Computed values

Compound  Space group  Case  Method  Remark  Result  experimental value
orthorhombic La₃SiN₄F  Pnma  -  DFT (r2SCAN)  -  rms displacement u_rms of La along [100] at T = 298 K 0.072 Å; root-mean-square displacement of lanthanum atoms along b at 298 K 0.068 Å; rms displacement of La along c at 298 K 0.075 Å; rms displacement u_rms of Si along [100] at T = 298 K 0.061 Å; root-mean-square displacement of silicon atoms along b at 298 K 0.058 Å; rms displacement of Si along c at 298 K 0.061 Å  -
La12Co6Sb  Im-3  -  DFT (r2SCAN)  -  magnitude of e²qQ/h at the Co site 43.8 MHz; position of the highest-frequency peak in the cobalt NQR spectrum 9.38 MHz; antimony electric field gradient (Vzz) 0.10 ×10²¹ V/m²; ηQ(Sb) 0.35; magnitude of e²qQ/h at the Sb site 1.30 MHz; position of the highest-frequency peak in the antimony NQR spectrum 0.382 MHz  -
NiCO3  R-3c  -  r²SCAN+U  -  energy above the ground-state hull 0.0 meV/atom; crystallographic density Dx 4.38 g cm⁻³  density = 4.388 g/cm³ (gaspeite)
monoclinic DyMo₂SbO₉  C2/c  -  DFT (r2SCAN)  -  hole effective mass at 18 degrees from the crystallographic a direction 6.5 m0; mh* (18° from c*) 17 m0; m*h,b 50 m0  -
tetragonal ScPt₆Ga  P4/mmm  -  DFT (r2SCAN)  -  volume-normalized absorption cross section of a small nanosphere in water (400–700 nm) 9.2 μm²/μm³; volume-normalized absorption cross section of a small nanosphere in water (700–1350 nm) 4.1 μm²/μm³  -
orthorhombic SrLaGe₂  Pmc2₁  -  DFT (r2SCAN)  -  strontium electric field gradient (Vzz) 2.26 ×10²¹ V/m²; ηQ(Sr) 0.27; magnitude of e²qQ/h at the Sr site 16.6 MHz; position of the highest-frequency peak in the strontium NQR spectrum 2.76 MHz; lanthanum electric field gradient (Vzz) 8.82 ×10²¹ V/m²; ηQ(La) 0.22  -
DyS  Fm-3m  (100) surface  DFT (r2SCAN)  -  workfunction 2.28 eV  -
orthorhombic RhPdSn₂  Pmc2₁  -  DFT (r2SCAN)  -  atomic volume 19.0 Å³/atom  -
hexagonal Tl₃OAt  P6₃/mmc  neutral interstitial H, supercell size: 30 atoms, reference: pure elements  DFT (LDA)  doubtful: it includes the strain energy of another functional's geometry  defect formation energy 1.71 eV  -
orthorhombic Gd₂CuO₄  Cmce  (311) surface plane, top layer half a layer of O, then 2 O and Gd₂O, from the bulk band edges  hybrid DFT (HSE06)  -  surface ionization potential (IP) 6.34 eV  -
monoclinic HfO2  P21/c  S on O's site  PBE0  S_O(+8) may not be converged; the host may rearrange around S_O(+6); S_O(+6) may not be converged  (8+/6+) charge transition level above the VBM 0.80 eV  -
tetragonal Ni₅Pd₃  P4/mmm  -  DFT (r2SCAN)  -  d ln μ/d ln V of the magnetic moment μ 0.88; B 197 GPa  -